DFT results

| compound | symmetry | system | functional | remark | ω_max(Γ) [cm⁻¹] |
|---|---|---|---|---|---|
| Sc2TiSiC | P4/mmm | - | MACE-MPA-0 (machine-learned potential) | without LO-TO splitting | 478 |
| Be4CdTe5 | No. 119 | +1.6% uniaxial strain along [001] | GFN1-xTB (tight binding) | without LO-TO splitting | 631 |
| ordered Cd0.5Zn0.5O | No. 33 | - | r²SCAN | without LO-TO splitting | 536 |
| ordered TiS0.5Se1.5 | No. 164 | - | r2SCAN+rVV10 | without LO-TO splitting | 362 |
| SnSi3O8 | P2/m | - | GGA-PBEsol | without LO-TO splitting | 916 |
| Li2InGaSe2Te2 | No. 5 | - | GGA-PBEsol | without LO-TO splitting | 351 |
| SeS (selenium monosulfide) | No. 19 | - | r2SCAN+rVV10 | without LO-TO splitting | 393 |
| zinc-blende beryllium sulfide | - | at 1.5 GPa | GGA-PBEsol | without LO-TO splitting | 589 |